DFT results

At the HSE06, on the structure from r2SCAN, of the electrons alone, at long wavelengths level, Gd3CuO6 [P-1] shows a birefringence at the HSE06 level of 0.371 and a refractive index n (HSE06) of 2.171.